When O₁₁Se₂Ta₂ (R3̄m, no. 166) is calculated with r2SCAN+rVV10, the single-crystal elastic constant C11 is 199 GPa, the single-crystal elastic constant C12 is 69.8 GPa, the single-crystal elastic constant C13 is 36.0 GPa, the single-crystal elastic constant C33 is 53.9 GPa, the single-crystal elastic constant C44 is 41.4 GPa and the single-crystal elastic constant C14 is 13.2 GPa.
We ran r2SCAN+rVV10 on a-Nb₀.₃₉La₀.₃₇Ti₀.₂₄O₂.₀₁ (remark: a learned potential made the glass) and found that its harmonic c_V at 100 K is 0.192 J/(g K), its harmonic c_V at 150 K is 0.283 J/(g K), its harmonic c_V at 200 K is 0.351 J/(g K), its harmonic c_V at 250 K is 0.401 J/(g K), its harmonic c_V at 300 K is 0.437 J/(g K) and its harmonic c_V at 400 K is 0.484 J/(g K).